Within DFT (r2SCAN), rhombohedral YScO3 (R-3, No. 148) is found to have a unit cell volume (hexagonal axes) of 391.2 Å³ and a number of formula units Z of 6. hexagonal Sc10RuPd3 (P6_3/mmc, No. 194) was studied in DFT (r2SCAN), where its unit cell volume (Z = 2) equals 576.0 Å³. Within DFT (r2SCAN), tetragonal Ti3W6Co (P4/mmm, No. 123) is found to have a unit cell volume (Z = 1) of 154.0 Å³ and a volume per atom of 15.40 Å³. Within DFT (r2SCAN), cubic LuMgRhSn (F-43m, No. 216) is found to have a unit cell volume of 298.6 Å³, a number of formula units Z of 4 and a volume per atom of 18.66 Å³. Within DFT (r2SCAN), orthorhombic Ho2NiIn (Cmcm, No. 63) is found to have a unit cell volume (16 atoms) of 369.4 Å³. trigonal CaMg2Bi2 (P-3m1, No. 164) was studied in WC, where its unit cell volume equals 147.5 Å³, its number of atoms in the cell equals 5 and its volume per atom equals 29.50 Å³. monoclinic YTaSe4 (C2/c, No. 15) was studied in DFT (r2SCAN), where its unit cell volume (Z = 4) equals 599.1 Å³. Within DFT (r2SCAN), triclinic Na2BaCuF8 (P-1, No. 2) is found to have a unit cell volume (Z = 1) of 155.5 Å³ and a volume per atom of 12.96 Å³. delta-GaSe (P6_3mc, No. 186) was studied in PBE+D4, where its unit cell volume equals 390.8 Å³ and its number of formula units Z equals 8. rhombohedral CaBiO3 (R3, No. 146) was studied in r2SCAN+rVV10, where its unit cell volume (hexagonal axes, 30 atoms) equals 443.4 Å³ and its volume per atom equals 14.78 Å³. cubic BaHg3ZnTe5 (P2_13, No. 198) was studied in DFT (r2SCAN), where its unit cell volume equals 1408 Å³ and its number of formula units Z equals 4. cubic Rh6SnSb (Fm-3m, No. 225) was studied in DFT (r2SCAN), where its unit cell volume equals 483.9 Å³ and its number of formula units Z equals 4. Within MACE-MPA-0 (machine-learned potential), tetragonal CoNi6Ga (P4/mmm, No. 123) is found to have a unit cell volume of 89.67 Å³ and a number of formula units Z of 1. Within DFT (r2SCAN), rhombohedral NiPt (R-3m, No. 166) is found to have a unit cell volume (hexagonal axes, 6 atoms) of 80.34 Å³ and a volume per atom of 13.39 Å³. hcp Hf (P63/mmc) was studied in DFT (PBE) (remark: doubtful), where its unit cell volume equals 45.13 Å³ and its number of atoms in the cell equals 2. Within r2SCAN+U+rVV10, triclinic Bi2CuCoO6 (P1, No. 1) is found to have a unit cell volume of 117.5 Å³, a number of formula units Z of 1 and a volume per atom of 11.75 Å³. Within r2SCAN+U+rVV10, orthorhombic Cs2CrCl4 (Cmce, No. 64) is found to have a unit cell volume (Z = 4) of 874.2 Å³ and a volume per atom of 31.22 Å³. Within DFT (PBEsol), monoclinic InGaV2O8 (C2/m, No. 12) is found to have a unit cell volume of 299.8 Å³ and a number of formula units Z of 2. Within hybrid DFT (HSE06), hexagonal GeMo3O8 (P6_3mc, No. 186) is found to have a unit cell volume of 275.0 Å³ and a number of atoms in the cell of 24. Within rev-vdW-DF2, trigonal Sn2PtTe6 (P-3m1, No. 164) is found to have a unit cell volume of 260.8 Å³ and a number of formula units Z of 1. Within hybrid DFT (HSE06), monoclinic Sc2Ni2GaSi (C2/m, No. 12) is found to have a unit cell volume of 174.8 Å³, a number of atoms in the cell of 12 and a volume per atom of 14.57 Å³. orthorhombic Ca2SnGeN4 (Pmn2_1, No. 31) was studied in DFT (r2SCAN), where its unit cell volume equals 242.9 Å³, its number of atoms in the cell equals 16 and its volume per atom equals 15.18 Å³. Within r2SCAN+rVV10, CsSc12In11Ta4Se36 (P-1) is found to have a unit cell volume (64 atoms) of 1853 Å³. tetragonal ordered K0.25Na0.75H (I4/mmm, No. 139) was studied in DFT (r2SCAN), where its unit cell volume equals 259.2 Å³ and its number of atoms in the cell equals 16. Within hybrid DFT (HSE06), CrB-type TaB is found to have a unit cell volume (Z = 4) of 89.49 Å³. Within DFT (r2SCAN), MgCuAu4Zn2 (R-3m) is found to have a unit cell volume (hexagonal axes) of 376.8 Å³ and a number of formula units Z of 3. monoclinic CsSbTe (P2_1/m, No. 11) was studied in DFT (PBEsol), where its unit cell volume (6 atoms) equals 259.1 Å³. hexagonal MnNBr (P-6m2, No. 187) was studied in r2SCAN+rVV10 (remark: not the ground state), where its unit cell volume equals 111.9 Å³ and its number of formula units Z equals 2. Within PET-OMat-S+D3(BJ) (machine-learned potential), Al4SeS5 (Cm) is found to have a unit cell volume of 396.4 Å³ and a number of atoms in the cell of 20. Within PET-OMat-S (machine-learned potential), orthorhombic CdVO3 (Cmcm, No. 63) is found to have a unit cell volume of 338.6 Å³ and a number of atoms in the cell of 20. Ca2SnO4 (Cmce) was studied in DFT (r2SCAN), where its unit cell volume (28 atoms) equals 379.3 Å³. Ta4Nb3Co6 (R-3m) was studied in DFT (r2SCAN), where its unit cell volume (hexagonal axes, Z = 3) equals 555.8 Å³.